Computed values

crystal  space group  theory  remark  result
cubic ordered Sc0.75In0.25N  Pm-3m  DFT-r2SCAN  -  volume of the unit cell (8 atoms) 93.76 Å³
orthorhombic NaFe2AgF7  Imma  PBE+U  -  cell volume V (Z = 4) 613.4 Å³
half-Heusler LaPdBi  -  r2SCAN+D3  -  unit cell volume 326.0 Å³; number of formula units Z 4
rhombohedral BiSbSe3  R3m  PBE+D3(BJ)  -  cell volume (hexagonal axes, 15 atoms) 407.9 Å³; volume per atom 27.20 Å³
hexagonal Mo3InO9  P6mm  DFT-r2SCAN  -  unit cell volume 186.0 Å³; number of atoms in the cell 13
rock-salt PbSe  -  rev-vdW-DF2  -  conventional cell volume 243.0 Å³; number of formula units Z 4
diamond (C)  -  DFT (LDA)  -  conventional cell volume 44.57 Å³; number of atoms in the cell 8
tetragonal W5Mo3  P4/mmm  DFT-r2SCAN  -  unit cell volume 126.5 Å³; number of formula units Z 1
Ti3VC3  Cmcm  MACE-MPA-0 (machine-learned potential)  -  cell volume (Z = 4) 311.3 Å³
monoclinic La3Al2Si4  C2/m  DFT-r2SCAN  -  unit cell volume 401.4 Å³; number of atoms in the cell 18
cubic V3In2C  P4132  DFT-r2SCAN  -  volume of the unit cell (Z = 4) 339.4 Å³
wurtzite CdTe  P63mc  DFT-PBEsol  -  cell volume (4 atoms) 136.9 Å³
monoclinic Hf2ZrSe5S  Cm  DFT-r2SCAN  -  unit cell volume 454.8 Å³; number of formula units Z 2
tetragonal Mn2CoPd  P4/mmm  DFT-PBEsol  -  unit cell volume (4 atoms) 51.55 Å³
PbCaCd2O4  P4/mmm  DFT-PBE  -  unit cell volume 127.0 Å³; number of formula units Z 1
orthorhombic La3Zn2Ga  Cmmm  PET-OMAD-S (machine-learned potential)  doubtful: it relaxed to a cell whose proportions differ from the given one's by over 8%  unit cell volume (12 atoms) 298.2 Å³
trigonal Sn2GeSi5  P3m1  DFT-r2SCAN  -  unit cell volume 191.0 Å³; number of formula units Z 1
KCuTe  I4/mmm  DFT-PBE  -  cell volume V 1018 Å³; number of atoms in the cell 24
GaAl3PSbAs2  Amm2  DFT-PBE  -  conventional cell volume 390.3 Å³; number of formula units Z 2
monoclinic MoReSe4  Cm  PBE+D3(BJ)  -  cell volume V 234.8 Å³; number of formula units Z 2
hexagonal V3WB8  P6/mmm  DFT-r2SCAN  -  unit-cell volume 96.29 Å³; number of formula units Z 1
hexagonal Hf4RuAlC2  P-6m2  HSE12s  -  unit cell volume 126.9 Å³; number of formula units Z 1
tetragonal InGa2AlP4  P-42m  PET-MAD-S 1.6 (machine-learned potential)  -  volume of the unit cell 172.8 Å³; number of atoms in the cell 8
tetragonal Hg2Zn2Se3Te  P-4m2  DFT-PBEsol  -  conventional cell volume 213.6 Å³; number of atoms in the cell 8
NbO2Cl  Pnma  r2SCAN+rVV10  -  volume of the unit cell (Z = 4) 291.7 Å³
monoclinic NbWS4  Cm  rev-vdW-DF2  -  conventional cell volume (12 atoms) 220.7 Å³
monoclinic Pd2HfO5  Pm  DFT-r2SCAN  -  unit cell volume (80 atoms) 946.4 Å³; volume per atom 11.83 Å³
orthorhombic CoMnFeS4  Imma  MACE-MPA-0 (machine-learned potential)  not the ground state  unit cell volume (Z = 4) 421.5 Å³; volume per atom 15.05 Å³
cubic TaNi4Ga  F-43m  DFT-PBEsol  -  unit-cell volume 288.3 Å³; number of formula units Z 4
orthorhombic TlGeI3  Pnma  r2SCAN+rVV10  -  cell volume (20 atoms) 717.4 Å³
monoclinic Sc9Mo11Ge4Si12  Pm  DFT-r2SCAN  -  unit-cell volume (Z = 1) 575.3 Å³
CaPbTi2O6  Amm2  r2SCAN+rVV10  -  unit cell volume (Z = 2) 248.0 Å³